First-principles data

Q: What does DFT (r2SCAN) give for Y2Cr3Sn5 (P4/mmm)?
A: The density ρ is 6.69 g/cm3, the energy relative to the most stable decomposition products is 297 meV atom⁻¹, the cohesion energy is 3.59 eV per atom and the Fermi-level density of states is 0.53 per eV per atom.

Task: estimate the DFT (r2SCAN) result for Ag3SbO4 (P4122).
Answer: density ρ 7.58 g/cm3, energy relative to the most stable decomposition products 6 meV atom⁻¹ and cohesion energy 3.59 eV per atom

Q: What does r²SCAN+rVV10 give for melt-quenched amorphous Al0.6Hf0.26Ti0.14O1.7 (remark: a learned potential made the glass)?
A: The density ρ is 5.297 g/cm3, the Young modulus is 149.652 GPa, the average cation coordination number is 5.232, the avg. bond length is 1.926 Å and the ΔE_form is -3.376 eV per atom.

Q: What does r²SCAN+rVV10 give for melt-quenched amorphous Si0.71Al0.23B0.06O1.855 (remark: a learned potential made the glass)?
A: The density ρ is 2.312 g/cm3, the Young modulus is 72.2 GPa, the average cation coordination number is 4.00, the avg. bond length is 1.642 Å and the ΔE_form is -2.96 eV per atom.

Q: What does DFT (r2SCAN) give for Cu2ScO4 (C2/c)?
A: The density ρ is 5.67 g/cm3, the energy relative to the most stable decomposition products is 6 meV atom⁻¹ and the cohesion energy is 5.11 eV per atom.

Q: What does DFT (r2SCAN) give for ScRhSi (P-62m)?
A: The density ρ is 6.208 g/cm3, the average nearest-neighbor distance is 2.573 Å, the cell parameter a is 6.578 Å, the unit-cell edge length c is 3.767 Å and the average nearest-neighbor distance at the 4-coordinate Rh site is 2.506 Å.

Q: What does DFT (r2SCAN) give for Mo4WRu (P4/mmm)?
A: The density ρ is 12.02 g/cm3, the average nearest-neighbor distance is 2.699 Å, the cell parameter a is 3.138 Å, the unit-cell edge length c is 9.388 Å and the average nearest-neighbor distance at the 14-coordinate Mo site is 2.892 Å.

Task: estimate the DFT (r2SCAN) result for VSCl (I-4m2).
Answer: density ρ 3.24 g/cm3, energy relative to the most stable decomposition products 17 meV atom⁻¹ and cohesion energy 4.38 eV per atom

Q: What does DFT (r2SCAN) give for TaRu2 (Pnma)?
A: The density ρ is 14.11 g/cm3, the energy relative to the most stable decomposition products is 41 meV atom⁻¹, the cohesion energy is 7.17 eV per atom and the Fermi-level density of states is 0.62 per eV per atom.

Task: estimate the DFT (r2SCAN) result for Ca4AuCd3 (Pmm2).
Answer: density ρ 5.06 g/cm3, energy relative to the most stable decomposition products 41 meV atom⁻¹, cohesion energy 2.32 eV per atom and Fermi-level density of states 0.79 per eV per atom

Q: What does DFT (r2SCAN) give for CuCd2InSe4 (I-42m)?
A: The density ρ is 5.60 g/cm3, the energy relative to the most stable decomposition products is 9 meV atom⁻¹ and the cohesion energy is 2.97 eV per atom.

Task: estimate the DFT (r2SCAN) result for a-B16Fe74W10 (remark: a learned potential made the glass).
Answer: density ρ 9.047 g/cm3, average CN 12.36, avg. bond length 2.534 Å and ΔE_form 0.125 eV per atom